Calculated properties

compound & space group & case & theory & δ(Gd) relative to the SmPd3 source [mm/s] & quadrupole coupling eQV_zz at the Gd site [mm/s] & EFG V_zz (Gd) [×10²¹ V/m²] & (V_xx − V_yy)/V_zz at the Gd site \\
\hline
GdTiSbO6 & P312, trigonal & Gd-155 Mossbauer data & r²SCAN & 0.55 & -1.89 & -4.30 & 0.00 \\
Rb3GdSb2O6 & P-3m1, trigonal & Gd-155 Mossbauer data & r²SCAN & 0.55 & -0.99 & -2.25 & 0.00 \\